Computed values

When mobile electrons in Ba2TiOF6 [Cc] is calculated with r²SCAN with spin–orbit coupling (remark: The electrons are so heavy that they may hop rather than move in bands, which the calculation assumes), the highest power factor over relaxation time (300 K) is 4.6 ×10¹⁰ W/(m K² s), the highest power factor over relaxation time (600 K) is 12 ×10¹⁰ W/(m K² s) and the highest power factor over relaxation time (900 K) is 19 ×10¹⁰ W/(m K² s).